Simulation summary

With r2SCAN+U, we obtain for RbFeF<sub>5</sub> (P4/m) a unit cell volume of 114.8 Å³ and a number of atoms in the cell of 7. Calculations on Hf<sub>3</sub>WAl<sub>2</sub> (P-3m1) with r²SCAN yield a unit cell volume of 110.8 Å³ and a number of atoms in the cell of 6. Calculations on yellow-phase cesium tin triiodide (Pnma) with r2SCANh yield a unit cell volume (20 atoms) of 905.8 Å³. Calculations on LaCo<sub>3</sub>B<sub>2</sub> (P6/mmm) with LDA+U yield a unit cell volume (Z = 1) of 64.88 Å³. With LDA, we obtain for Nb<sub>3</sub>AlB<sub>5</sub> (P-62m) a unit cell volume of 90.18 Å³ and a number of atoms in the cell of 9. Calculations on MgCdHg<sub>2</sub>S<sub>4</sub> (Cm) with SevenNet-l3i5 (machine-learned potential) yield a unit cell volume of 414.1 Å³ and a number of formula units Z of 2. With MACE-MPA-0 (a learned potential that was trained on PBE), at its own relaxed structure and not DFT's, we obtain for HfAg (P4/nmm) a unit cell volume of 77.56 Å³, a number of formula units Z of 2 and a volume per atom of 19.39 Å³. With PET-OMAD-S (machine-learned potential), we obtain for indium(I) iodide (InI) (Cmcm) a unit cell volume of 275.9 Å³ and a number of atoms in the cell of 8. Calculations on CuMnCl3 (C2/c) with r2SCAN+U yield a unit cell volume (Z = 8) of 858.8 Å³. Calculations on BaZn<sub>2</sub>PtAu (I4mm) with rVV10 yield a unit cell volume of 230.8 Å³, a number of formula units Z of 2 and a volume per atom of 23.08 Å³. With r2SCAN+U, we obtain for Li<sub>5</sub>CoCl<sub>8</sub> (Cmmm) a unit cell volume (28 atoms) of 517.4 Å³. With PBEsol, we obtain for YInScAlN4 (Cm) a unit cell volume (Z = 2) of 229.4 Å³. Calculations on MnNiS<sub>2</sub>O<sub>8</sub> (P-3m1) with PBEsol yield a unit cell volume (12 atoms) of 136.7 Å³ and a volume per atom of 11.39 Å³. With HSE06, we obtain for In3AlAs4 (P-43m) a unit cell volume (8 atoms) of 215.4 Å³. With r²SCAN, we obtain for In<sub>2</sub>UN<sub>4</sub> (Fd-3m) a unit cell volume (Z = 8) of 808.1 Å³. Calculations on Sc<sub>5</sub>MoN<sub>6</sub> (C2/m) with r²SCAN yield a unit cell volume of 265.7 Å³, a number of atoms in the cell of 24 and a volume per atom of 11.07 Å³. With PET-OMAD-S (machine-learned potential), we obtain for Zr<sub>4</sub>TiGa (P4/mmm) a unit cell volume of 120.3 Å³ and a number of atoms in the cell of 6. With r²SCAN, we obtain for Rb<sub>3</sub>LiGe<sub>9</sub> (P4) a unit cell volume (13 atoms) of 454.0 Å³ and a volume per atom of 34.92 Å³. With r2SCAN+rVV10, we obtain for CoGeTe (Pbca) a unit cell volume (24 atoms) of 421.1 Å³. Calculations on Cd<sub>2</sub>SnSiAs<sub>4</sub> (I-4) with PBEsol yield a unit cell volume of 413.2 Å³ and a number of formula units Z of 2. With HSE06, we obtain for MgTiGa<sub>2</sub> (P4/mmm) a unit cell volume of 64.91 Å³ and a number of formula units Z of 1. Calculations on KBaBiWO<sub>6</sub> (F-43m) with HSE06 yield a unit cell volume of 610.7 Å³, a number of formula units Z of 4 and a volume per atom of 15.27 Å³. Calculations on ScNi4Si (Cmmm) with r²SCAN yield a unit cell volume (12 atoms) of 150.0 Å³. With PBEsol, we obtain for ordered BiSe<sub>0.2</sub>S<sub>0.8</sub> (Immm) a unit cell volume of 498.6 Å³, a number of atoms in the cell of 20 and a volume per atom of 24.93 Å³. Calculations on AlVMoO<sub>7</sub> (Pnma) with r2SCAN+U yield a unit cell volume of 561.6 Å³ and a number of formula units Z of 4. With r²SCAN, we obtain for α-ThC2 (C2/c) a unit cell volume (12 atoms) of 187.9 Å³ and a volume per atom of 15.66 Å³. Calculations on VP (I41md) with SevenNet-l3i5 (machine-learned potential) yield a unit cell volume (8 atoms) of 107.5 Å³. Calculations on FeCoNi2 (Pmmm) with MEAM (force field) (remark: not the ground state) yield a unit cell volume (4 atoms) of 45.13 Å³. Calculations on BaCaCo2O8 (C2) with CHGNet 0.3.0 (machine-learned potential) yield a unit cell volume (24 atoms) of 328.5 Å³. Calculations on BaRhAsO6 (P312) with LDA yield a unit cell volume (Z = 1) of 124.7 Å³. With r2SCAN+D3, we obtain for L12 YPd3 (Pm-3m) a unit cell volume (Z = 1) of 67.36 Å³ and a volume per atom of 16.84 Å³. Calculations on Ti<sub>2</sub>InC MAX phase with RPBE yield a unit cell volume of 124.6 Å³, a number of formula units Z of 2 and a volume per atom of 15.58 Å³.